Formula; Symmetry; Method; Magnetic moment [μB/formula unit]
MnO2Zn; Pna21; r²SCAN+U; 0.00
SbSiZr; P4/nmm; r²SCAN+rVV10; 0.00
BGGS (BaGa2GeS6); P1; HSE06 hybrid DFT; 0.00
chalcopyrite CuBSe2; I-42d; HSE06 hybrid DFT; 0.00
MgNa2O6Si2; Fdd2; r2SCAN meta-GGA; 0.00
CN2TiV2; P3m1; AM05; 0.03
Ba2CeO4; I4/mmm; r2SCAN meta-GGA; 0.00
BaMnN3Ta; Pna21; r2SCAN meta-GGA; 0.00
C3Li2N6Zr; R-3c; r²SCAN+rVV10; 0.00
Sc6CSb2; Fm-3m; r2SCAN meta-GGA; 4.05
AlCu3F12Rb2; C2; r2SCAN meta-GGA; 0.00
CuO3Ta; Pnma; r2SCAN meta-GGA; 0.00